Cd3Ga in R-3m, no. 166; DFT-PBEsol; unit cell volume (hexagonal axes): 245.0 Å³; number of formula units Z: 3; volume per atom: 20.42 Å³
RhAl5 in P-62m, no. 189; r²SCAN+rVV10; unit cell volume (6 atoms): 88.77 Å³
Co7In in Fm-3m, no. 225; MACE-MPA-0 (machine-learned potential); unit-cell volume (32 atoms): 389.3 Å³
Sc3Ru in Pnma, no. 62; DFT (r2SCAN); unit-cell volume (Z = 4): 339.2 Å³
In2GaAlSb4 in Fmm2; PET-OMat-S+D3(BJ) (machine-learned potential); cell volume V: 2038 Å³; number of formula units Z: 8; volume per atom: 31.84 Å³
Zr2Mo3WN6 in Cm, no. 8; DFT-PBEsol; volume of the conventional unit cell: 253.3 Å³; number of formula units Z: 2
KHgCl3 in P4/mmm, no. 123; r²SCAN+rVV10; cell volume: 131.3 Å³; number of formula units Z: 1
MgZrPt4Ga2 in Amm2; PET-OMAD-S (machine-learned potential); unit-cell volume: 259.0 Å³; number of atoms in the cell: 16